DFT results

crystal  symmetry  case  method  result  measured
ordered In₀.₂₅Al₀.₇₅P₀.₇₅Sb₀.₂₅  Pmm2  (001) plane strained biaxially by +3%  PET-OMAD-S (machine-learned potential)  lowest optical phonon at the zone centre (negative if imaginary) 63.23 cm⁻¹  -
CuAl2-type CuIn₂  -  [001]–[100] shear strain: +4.5%  DFT-PBEsol  lowest optical phonon at the zone centre (negative if imaginary) 72.37 cm⁻¹  -
In₂Pt  Fm3̄m  (111) plane strained biaxially by -2.4%  DFT (LDA)  lowest optical phonon at the zone centre (negative if imaginary) 147.4 cm⁻¹  -
ordered ScAl₀.₅In₀.₅  Fm3̄m  cell parameters taken from Sc₂ZnIn  SevenNet-0 (machine-learned potential)  lowest optical phonon at the zone centre (negative if imaginary) 113.1 cm⁻¹  -
double perovskite La₂MgGeO₆  -  under an applied pressure of 5 GPa  DFT-r2SCAN  lowest optical phonon at the zone centre (negative if imaginary) 44.43 cm⁻¹  -
InSc₃O  Pm3̄m  -  DFT (LDA)  lowest optical phonon at the zone centre (negative if imaginary) 156.8 cm⁻¹  -
CaLaZn4  Imm2  -  DFT-PBEsol  lowest optical phonon at the zone centre (negative if imaginary) 72.64 cm⁻¹  -
Zn₂CdS₂Se  C222  (001) plane strained biaxially by +1%  HISS  lowest optical phonon at the zone centre (negative if imaginary) 38.36 cm⁻¹  -
ordered PbSi₁.₅Ge₀.₅C₂  I4̄m2  cell parameters taken from Sn₂Si₃C₄Ge  DFT-HSE06  lowest optical phonon at the zone centre (negative if imaginary) 72.29 cm⁻¹  -
ordered Hg₀.₂₅Cd₀.₇₅S₀.₂₅Te₀.₇₅  P3m1  -  DFT (LDA)  lowest optical phonon at the zone centre (negative if imaginary) 18.13 cm⁻¹  -
RbK2InCl4  P2/m  +1.5% biaxial strain in the (001) plane  DFT-r2SCAN  lowest optical phonon at the zone centre (negative if imaginary) 17.35 cm⁻¹; mean electronic relative permittivity 2.714; long-wavelength refractive index (mean over directions) 1.647  -
Hg₃Cd₃Se₂Te₄  Cm  uniaxial strain ε = -1.2% along [010]  DFT-PBEsol  lowest optical phonon at the zone centre (negative if imaginary) 19.39 cm⁻¹  -
Ga₄SrS₇  C2/c  -  DFT-r2SCAN  lowest optical phonon at the zone centre (negative if imaginary) 40.14 cm⁻¹; mean electronic relative permittivity 4.880; long-wavelength refractive index (mean over directions) 2.209  -
RbNa2As  Fm-3m  -  SevenNet-l3i5 (machine-learned potential)  lowest optical phonon at the zone centre (negative if imaginary) 74.13 cm⁻¹  -
β-Si₃N₄  -  [0001]–[112̄0] shear strain: +2.25%  PET-OMAD-S (machine-learned potential)  lowest optical phonon at the zone centre (negative if imaginary) 170.3 cm⁻¹  -
RhGeO₄  Cmmm  +2% axial strain along [010] at fixed cross-section  DFT-PBEsol  lowest optical phonon at the zone centre (negative if imaginary) 139.1 cm⁻¹  -
Al₂SrO₄  Pnma  cell parameters taken from CaAl₂O₄  r2SCAN+D3(BJ)  lowest optical phonon at the zone centre (negative if imaginary) 121.1 cm⁻¹; mean electronic relative permittivity 3.393; long-wavelength refractive index (mean over directions) 1.842  unstrained Al2SrO4 (P21): refractive index 1.663 (at 589 nm, greatest principal value)
As₂S₂Se  R3̄m  cell parameters taken from Sb₂S₂Se  DFT (LDA)  lowest optical phonon at the zone centre (negative if imaginary) -116.3 cm⁻¹  -
CaCu2Se2  P-3m1  -  vdW-DF-C09  lowest optical phonon at the zone centre (negative if imaginary) 67.49 cm⁻¹  -
Si3Ge3N8  R-3m  on the lattice of Zr3Si3N8  HISS+SOC  lowest optical phonon at the zone centre (negative if imaginary) 173.7 cm⁻¹  -
La₃PAs₂  Immm  -  PET-OMAD-S (machine-learned potential)  lowest optical phonon at the zone centre (negative if imaginary) 65.08 cm⁻¹  -
In₂Te  R3̄m  under an applied pressure of 4 GPa  DFT-PBEsol  lowest optical phonon at the zone centre (negative if imaginary) 54.36 cm⁻¹  -
SeICl  P1  -  rVV10  lowest optical phonon at the zone centre (negative if imaginary) 29.27 cm⁻¹  -
BaSbBiO₆  P312  -  DFT-r2SCAN  lowest optical phonon at the zone centre (negative if imaginary) 88.61 cm⁻¹; mean electronic relative permittivity 3.632; long-wavelength refractive index (mean over directions) 1.906; birefringence (extraordinary less ordinary index) -0.229  -
Ba3Lu2O7  I4/mmm  +1% biaxial strain in the (110) plane  DFT-PBEsol  lowest optical phonon at the zone centre (negative if imaginary) 41.59 cm⁻¹  -
RePd5Pb  P4/mmm  -  PET-OMat-S (machine-learned potential)  lowest optical phonon at the zone centre (negative if imaginary) 67.91 cm⁻¹  -
Rb2AuAgS2  C2/m  -  DFT-PBEsol  lowest optical phonon at the zone centre (negative if imaginary) 27.11 cm⁻¹; mean electronic relative permittivity 4.580; long-wavelength refractive index (mean over directions) 2.140  -
Pd₃CdMgSi  R3m  -  DFT-HSE06  lowest optical phonon at the zone centre (negative if imaginary) -41.36 cm⁻¹  -
Sn₄Ni₂Pd  R3̄m  under an applied pressure of 16 GPa  DFT-PBEsol  lowest optical phonon at the zone centre (negative if imaginary) 99.86 cm⁻¹  -
GaB₂N₂P  I4̄m2  -  PBEsol+D3  lowest optical phonon at the zone centre (negative if imaginary) 217.6 cm⁻¹  -
PdSrF₆  Fm3̄m  (001) plane strained biaxially by +2%  PET-MAD-S 1.6 (machine-learned potential)  lowest optical phonon at the zone centre (negative if imaginary) -80.32 cm⁻¹  -
Ga5Al2P3Sb4  R3m  at 1.5 GPa  PET-OMAD-S+D3(BJ) (machine-learned potential)  lowest optical phonon at the zone centre (negative if imaginary) 26.08 cm⁻¹  -